DFT results

Within r2SCAN+rVV10, cubic CdRh2Se4 (Fd-3m) is found to have a unit cell volume (56 atoms) of 1209 Å³ and a volume per atom of 21.59 Å³. tetragonal Ni6GeAs (P4/mmm) was studied in DFT (r2SCAN), where its unit cell volume equals 88.76 Å³, its number of formula units Z equals 1 and its volume per atom equals 11.10 Å³.